First-principles data

barium hafnium zirconium nitride (Ba2HfZrN4) (P4mm, no. 99)
functional: r²SCAN
ΔE_hull: 0.0 meV atom⁻¹
cohesive energy of the solid: 5.97 eV/atom
theoretical density: 6.89 g/cm^3
formation enthalpy with spin-orbit coupling: -1.555 eV/atom

YZn3 (Pnma), elements: metals
functional: r²SCAN
minimum anti-site pair energy: 2.02 eV

CH6F6N3P (R-3m, no. 166)
functional: r2SCAN+rVV10
Pugh ratio (K/G): 2.41
longitudinal sound velocity: 3.89 km s⁻¹
transverse sound velocity: 2.01 km s⁻¹
average speed of sound: 2.25 km s⁻¹
TD: 324 K
minimum lattice thermal conductivity: 1.0 W m-1 K-1

barium aluminum selenide (BaAl4Se7) (Pc, no. 7)
functional: r2SCAN+rVV10
specific heat at constant volume at 298 K: 0.340 kJ/(kg K)